Simulation summary

compound & space group & theory & average distance d_avg from Se to the 2 nearest atoms [Å] \\
\hline
orthorhombic ordered RbAuSe₀.₅S₁.₅ & Amm2 & DFT-r2SCAN & 2.468 \\